First-principles data

intermetallic La6ScZn5 [Cmmm] by r2SCAN meta-GGA => energy above the hull (EAH) 58 meV per atom, cohesive energy per atom 3.15 eV/atom, density of states at the Fermi level 0.88 per eV per atom, band value of the electronic specific heat coefficient 24.8 mJ/(mol K²), mass per unit volume 6.17 g/cm3
intermetallic Nb2V3Rh [P6_3/mmc] by r2SCAN meta-GGA => energy above the hull (EAH) 0.0 meV per atom, cohesive energy per atom 5.64 eV/atom, density of states at the Fermi level 0.93 per eV per atom, band value of the electronic specific heat coefficient 13.20 mJ/(mol K²), mass per unit volume 8.08 g/cm3